[r2SCAN] tetragonal Nb₃Ru₄Cu (I4/mmm, no. 139): ruthenium electric field gradient (Vzz) = 3.31 ×10²¹ V/m², electric field gradient asymmetry η at the ruthenium nucleus = 0.56, magnitude of e²qQ/h at the Ru site = 36.8 MHz, highest pure quadrupole resonance frequency of ruthenium = 10.5 MHz, copper electric field gradient (Vzz) = 0.68 ×10²¹ V/m², electric field gradient asymmetry η at the copper nucleus = 0.00
[r2SCAN+rVV10] monoclinic Er₂OBr₃ (C2/m, no. 12): oxygen electric field gradient (Vzz) = -1.48 ×10²¹ V/m², electric field gradient asymmetry η at the oxygen nucleus = 0.53, magnitude of e²qQ/h at the O site = 0.916 MHz, highest pure quadrupole resonance frequency of oxygen = 0.262 MHz